Calculated properties

We ran r2SCAN+rVV10 on VIr3(110)/TiNb3O6(10-11) and found that its d_min (film–substrate) is 1.83 Å and its interface dipole is -0.0668 eV.
We ran r2SCAN+rVV10 on TaC(100)/CaSc2O4(001) and found that its d_min (film–substrate) is 2.10 Å and its interface dipole is 0.77 eV.
We ran r2SCAN+rVV10 on ZrN(100)/ZnSe(110) and found that its d_min (film–substrate) is 2.74 Å and its interface dipole is -2.23 eV.
When Rh2P(100)/BaO(100), coincidence cell 2 is calculated with r2SCAN+rVV10, the d_min (film–substrate) is 2.21 Å and the interface dipole is 2.92 eV.
When Nb3Ge(111)/MgI2(0001) is calculated with r2SCAN+rVV10, the d_min (film–substrate) is 2.97 Å and the interface dipole is 0.82 eV.
We ran r2SCAN+rVV10 on Fm-3m Cu(110) on Pbcm PbO(100) and found that its d_min (film–substrate) is 2.65 Å and its interface dipole is 1.22 eV.
When I4/mcm Fe2B(001) on Fm-3m RbI(100) is calculated with r2SCAN+rVV10, the d_min (film–substrate) is 3.95 Å and the interface dipole is 0.70 eV.
When Pt2Te3(0001)/Bi4Si3O12(110) is calculated with r2SCAN+rVV10, the d_min (film–substrate) is 2.30 Å and the interface dipole is 0.49 eV.
We ran r2SCAN+rVV10 on Fm-3m LaSe(100) on I-42d SiO2(001) and found that its d_min (film–substrate) is 2.16 Å.
When P63/mmc Zr(0001) on R-3c FeBO3(0001) is calculated with r2SCAN+rVV10, the d_min (film–substrate) is 2.15 Å and the interface dipole is -2.08 eV.
We ran r2SCAN+rVV10 on Co2MnSi(111)/RuAl2(001) and found that its d_min (film–substrate) is 2.29 Å and its interface dipole is 0.92 eV.
When P4/mmm TiAlN2(001) [rock salt (100)] on Fm-3m MgO(100) is calculated with r2SCAN+rVV10, the d_min (film–substrate) is 2.06 Å and the interface dipole is 2.36 eV.
We ran r2SCAN+rVV10 on RuO2(100)/GaBO3(10-11) and found that its d_min (film–substrate) is 1.79 Å and its interface dipole is -0.16 eV.
We ran r2SCAN+rVV10 on Au(111)/Cs2ZrCl6(111) and found that its d_min (film–substrate) is 3.24 Å and its interface dipole is 0.844 eV.
When Cu3Sn(100)/SnO2(101) is calculated with r2SCAN+rVV10, the d_min (film–substrate) is 1.96 Å and the interface dipole is -1.17 eV.
We ran r2SCAN+rVV10 on R-3 Pd20Te7(01-12) on Fd-3m MgAl2O4(110) and found that its d_min (film–substrate) is 2.11 Å and its interface dipole is 0.23 eV.